Simulation summary

With PET-OMat-S (machine-learned potential), we obtain for TiNbSi2 (space group Pmc21) a lowest q = 0 optical phonon frequency ν$_{opt}$ (minus sign if imaginary) of 151.5 cm-1.
With rVV10, we obtain for germanium monoxide (space group No. 44) (under 2 GPa pressure) a lowest q = 0 optical phonon frequency ν$_{opt}$ (minus sign if imaginary) of 120.2 cm-1.
With DFT-PBEsol, we obtain for Na2BeGeSe3S (space group P1) (-1.5% biaxial strain in the (001) plane) a lowest q = 0 optical phonon frequency ν$_{opt}$ (minus sign if imaginary) of 61.38 cm-1, an average high-frequency dielectric constant of 5.854 and a directionally averaged long-wavelength refractive index of 2.420.
With DFT-PBEsol, we obtain for Y3PdNiCuAl3 (space group P-6) a lowest q = 0 optical phonon frequency ν$_{opt}$ (minus sign if imaginary) of 109.3 cm-1, a phonon-limited basal-plane resistivity at 300 K of 51.88 μΩ·cm, a ρ$_{c}$ (phonon-limited, 300 K) of 27.42 μΩ·cm, a λ$_{ep}$ of 0.401 and a mean free path l$_{e}$ of conduction electrons at 300 K of 4.130 nm.
Calculations on Cu2InGaSe2Te2 (space group C2) (+3% biaxial strain in the (001) plane, other dimensions held) with DFT-r2SCAN yield a lowest q = 0 optical phonon frequency ν$_{opt}$ (minus sign if imaginary) of 50.76 cm-1.
Calculations on Ti$_{2}$AlRh (space group No. 123) with DFT-PBEsol yield a lowest q = 0 optical phonon frequency ν$_{opt}$ (minus sign if imaginary) of 136.4 cm-1.
With DFT-r2SCAN, we obtain for Ca2Mg3Pd2 (space group C2/m) (+2% biaxial strain in the (001) plane, other dimensions held) a lowest q = 0 optical phonon frequency ν$_{opt}$ (minus sign if imaginary) of 73.21 cm-1.
Calculations on MgCdSnS$_{3}$ (space group No. 156) ((11-20)-plane biaxial strain: -0.5%) with DFT-PBEsol yield a lowest q = 0 optical phonon frequency ν$_{opt}$ (minus sign if imaginary) of 67.62 cm-1.